Calculated properties

With MACE-MPA-0 (machine-learned potential), we obtain for SrPbSi in Pnma a unit cell volume of 344.5 Å³, a number of atoms in the cell of 12 and a volume per atom of 28.71 Å³.

Calculations on Cd2SnSiO6 in R3, no. 146 with PBE yield a unit cell volume (hexagonal axes) of 356.0 Å³, a number of formula units Z of 3 and a volume per atom of 11.87 Å³.

With r2SCAN+rVV10, we obtain for TiV2O7 in P21/m, no. 11 a unit cell volume of 279.0 Å³ and a number of atoms in the cell of 20.

With PBEsol, we obtain for MoNi2Ru in P4/mmm, no. 123 a unit cell volume of 49.39 Å³ and a number of formula units Z of 1.

With PBEsol, we obtain for Ni2NBr in P-4m2, no. 115 a unit cell volume of 58.15 Å³ and a number of atoms in the cell of 4.

With PBE, we obtain for zinc-blende ZnSe a unit cell volume (Z = 4) of 189.6 Å³ and a volume per atom of 23.70 Å³.

Calculations on CeRuC2 in Cmcm, no. 63 with r2SCAN yield a unit cell volume of 213.9 Å³ and a number of atoms in the cell of 16.

Calculations on BN in F-43m with r2SCAN+rVV10 yield a unit cell volume (Z = 4) of 47.07 Å³.

With r2SCAN+rVV10, we obtain for InAlP2 in I-42d a unit cell volume of 364.0 Å³, a number of atoms in the cell of 16 and a volume per atom of 22.75 Å³.

With SevenNet-l3i5 (machine-learned potential), we obtain for Ca6SnSiO2 in P4/mmm a unit cell volume of 218.9 Å³ and a number of formula units Z of 1.

With OFR2, we obtain for Ta2WIr in Fm-3m, no. 225 a unit cell volume (Z = 4) of 259.6 Å³.

Calculations on ZrNi2Zn in Fm-3m with r2SCAN yield a unit cell volume (16 atoms) of 221.3 Å³.